formula & space group & case & functional & mixing energy [meV/atom] & interaction parameter [eV per shared site] & density [g/cm³] & volume above Vegard's law [%] \\
\hline
(Ga$_{0.75}$Rh$_{0.25}$)$_{2}$O$_{3}$ & #167 & disordered solid solution & r2SCAN meta-GGA & 17.5 & 0.234 & 6.84 & 0.4 \\
La0.5Y1.5BiO2 & I4/mmm & random alloy & r2SCAN meta-GGA & 3.4 & 0.045 & 6.96 & 0.7 \\